Computed values

DFT (r2SCAN) gives a neutral vacancy on the Al sublattice (V_Al) (6-fold site) in monoclinic ordered Sc0.4In0.2Al0.4N (Cm) (30-atom cell) (remark: doubtful: the moment doesn't fit the electron count, so bands are partly filled on this k-mesh) a total spin magnetic moment of the cell of 2.348 μB and a largest on-site spin moment of 0.252 μB.
DFT (LDA) predicts that Ge incorporated on the B sublattice (Ge_B) in tetragonal Zn2BVAs4 (I-4) (1 in 4) (remark: doubtful: the moment doesn't fit the electron count, so bands are partly filled on this k-mesh) has a total spin magnetic moment of the cell of 0.851 μB and a largest on-site spin moment of 0.287 μB.
PBE+D3(BJ) gives Sb substituting for Ti in TiSnS4 (P-3m1) (1 in 4) (remark: doubtful) a total spin magnetic moment of the cell of 0.113 μB and a largest on-site spin moment of 0.021 μB.
revPBE+D3 gives P substituting for C (site 5 of 5) in SiC (P3m1) (1 in 20) (remark: doubtful) a total spin magnetic moment of the cell of 0.214 μB and a largest on-site spin moment of 0.013 μB.
PBE+D3(BJ)+U gives Zn incorporated on the Ga sublattice (Zn_Ga) in a sheet of ordered Ga0.5Al0.5Te (under -0.8% of biaxial strain in its plane, 1 in 9) (remark: doubtful: the moment doesn't fit the electron count, so bands are partly filled on this k-mesh) a total spin magnetic moment of the cell of 0.509 μB and a largest on-site spin moment of 0.039 μB.
DFT (PBE) predicts that a neutral vacancy on the Li sublattice (V_Li) in orthorhombic LiAg3O2 (Ibam) (24-atom cell) (remark: doubtful) has a total spin magnetic moment of the cell of 0.158 μB and a largest on-site spin moment of 0.011 μB.
MS2 gives a neutral vacancy on the Mn sublattice (V_Mn) in rutile manganese difluoride (24-atom cell) (remark: doubtful: the moment doesn't fit the electron count, so bands are partly filled on this k-mesh) a total spin magnetic moment of the cell of 3.812 μB and a largest on-site spin moment of 4.578 μB.
DFT (PBEsol) gives In incorporated on the Hf sublattice (In_Hf) in rhombohedral cadmium hafnate (CdHfO3) (R3c) (1 in 6) (remark: doubtful) a total spin magnetic moment of the cell of 0.195 μB and a largest on-site spin moment of 0.039 μB.
hybrid DFT (HSE06) gives Hf incorporated on the Sb sublattice (Hf_Sb) (site 1 of 2) in a sheet of ordered BiSbS1.5Te1.5 (1 in 4) (remark: doubtful) a total spin magnetic moment of the cell of 0.000 μB and a largest on-site spin moment of 0.000 μB.
PBE+D3(BJ) gives Cl incorporated on the S sublattice (Cl_S) in rhombohedral ordered GaTe0.25Se0.5S0.25 (R3m) (1 in 4) (remark: doubtful: the moment doesn't fit the electron count, so bands are partly filled on this k-mesh) a total spin magnetic moment of the cell of 0.704 μB and a largest on-site spin moment of 0.039 μB.
DFT (PBEsol) predicts that P incorporated on the O sublattice (P_O) (site 7 of 8) in monoclinic ordered Hf0.25Zr0.25Ti0.5O2 (Pm) (1 in 16) has a total spin magnetic moment of the cell of 1 μB and a largest on-site spin moment of 0.380 μB.
WC gives Ga incorporated on the Si sublattice (Ga_Si) in monoclinic GeSiN2O (Cm) (1 in 6) a total spin magnetic moment of the cell of 0.999 μB and a largest on-site spin moment of 0.236 μB.
DFT (LDA) predicts that a neutral vacancy on the H sublattice (V_H) (12-fold site) in trigonal Sr2H3I (P-3m1) (24-atom cell) (remark: doubtful: the moment doesn't fit the electron count, so bands are partly filled on this k-mesh) has a total spin magnetic moment of the cell of 0.778 μB and a largest on-site spin moment of 0.019 μB.
DFT (r2SCAN) predicts that a neutral H interstitial in Y2TaNbO8 (C2) (24-atom cell) has a total spin magnetic moment of the cell of 1 μB and a largest on-site spin moment of 0.726 μB.
rSCAN predicts that N incorporated on the O sublattice (N_O) in rhombohedral lithia (Li2O) (R-3m) (under +2% of biaxial strain in the (111) plane, 12.5% N) has a total spin magnetic moment of the cell of 1 μB and a largest on-site spin moment of 0.641 μB.
r²SCAN+rVV10 gives Ag incorporated on the Si sublattice (Ag_Si) (site 2 of 2) in monoclinic ordered Ge0.25Si0.75O2 (C2/m) (1 in 9) a total spin magnetic moment of the cell of 1 μB and a largest on-site spin moment of 0.384 μB.